Simulation summary

SrEuPBr (space group R3m) by r²SCAN+rVV10 => magnetic moment 7.0 μB/formula unit